Within PBEsol, MgCd2WO6 (space group #146) is found to have a unit cell volume (hexagonal axes, 30 atoms) of 347.1 Å³.